Simulation summary

r²SCAN gives intermetallic NiRuSn4 (I4/mcm) an ε″ (interband, 0.5 eV) of 53, an ε″ (interband, 0.75 eV) of 41, an ε″ (interband, 1 eV) of 31, an ε″ (interband, 1.25 eV) of 23, an ε″ (interband, 1.5 eV) of 19 and an ε″ (interband, 2 eV) of 17.

r²SCAN+SOC predicts that Y2TaNbSn2 (P-4m2) (+1.5% shear strain between [110] and [001]) has an electronic density of states near the Fermi level (within about 0.2 eV) of 0.965 states/eV per atom, an elastic strain energy of 0.850 meV atom⁻¹ and a τ of 0.765 GPa.

r²SCAN predicts that La2CrPdAs2O2 (P-4m2) has a lanthanum 5d occupation number per atom of 1.4, a normalized first moment of the occupied La 5d projected density of states about E_F of -4.27 eV, a lanthanum 4f occupation number per atom of 0.2, a normalized first moment of the occupied La 4f projected density of states about E_F of -3.37 eV, a chromium 3d occupation number per atom of 5.0 and a normalized first moment of the occupied Cr 3d projected density of states about E_F of -2.20 eV.

r²SCAN gives La2Rh4GaGe3 (lanthanum rhodium gallium germanide) (P-4m2) a gallium 4s occupation number per atom of 1.1, a normalized first moment of the occupied Ga 4s projected density of states about E_F of -6.69 eV, a gallium 4p occupation number per atom of 1.9, a normalized first moment of the occupied Ga 4p projected density of states about E_F of -3.24 eV, a germanium 4s occupation number per atom of 1.3 and a normalized first moment of the occupied Ge 4s projected density of states about E_F of -9.20 eV.

r²SCAN gives intermetallic LaAgZnAl (F-43m) an electronic density of states at the Fermi level N(E_F) of 0.35 per eV per atom.

CCSD(T) embedded in RPA+ gives interstitial arsenic diffusion in Si3N4 (β-phase, +1 charge state) (remark: In this method r2SCAN's two structures are level within 0.03 eV, so they probably aren't its own minimum and saddle, and its own barrier may be higher; this method missed its lab check) a diffusion barrier along [0 0 1] of 0.02 eV.

r²SCAN predicts that FrNa2Cu3P2 (francium sodium copper phosphide) (R-3m) has a hull distance of 0.0 meV atom⁻¹, a density of 4.58 g/cm3 and a formation energy per atom including spin-orbit coupling of -0.382 eV per atom.

HSE gives KRb2Cu3P2 (potassium rubidium copper phosphide) (R-3m) a theoretical band-gap energy of 2.09 eV.

r²SCAN gives BaCoPuS3 (barium cobalt plutonium sulfide) (Cmcm) an average volume per atom of 23.9 Å3/atom.

r²SCAN gives MgSnSiO5 (C2/c) a K of 91.5 GPa.

r²SCAN gives PrPd3S4 (praseodymium palladium sulfide) (Pm-3n) a mean Bader basin volume V_Bader of Pr of 18.2 Å3, a mean Bader basin volume V_Bader of Pd of 18.6 Å3 and a mean Bader basin volume V_Bader of S of 20.0 Å3.

r²SCAN gives intermetallic ScMg2In4 (Cmmm) a modulus of rigidity (G) of 26.7 GPa, an E of 68.5 GPa, a transverse contraction ratio of 0.28, a density of 5.38 g/cm3, a K of 52.1 GPa and a universal anisotropic index of 0.38.

r²SCAN+U+rVV10 predicts that C12H44Cl2MnN8O10 (P-1) has an average volume per atom of 8.6 Å3/atom.

GGA-PBEsol gives an intermetallic La3Co2Ga3(001) slab (C2/m) (without spin polarization) a WF of 3.03 eV.

r²SCAN predicts that RbBrF6 (R-3m) (biaxial ε_∥ = +3%, (10-10) plane) has an average volume per atom of 17.2 Å3/atom.

LDA gives Hf2ZrSe5Te (P3m1) an electronic density of states near the Fermi level (within about 0.2 eV) of 0.167 states/eV per atom.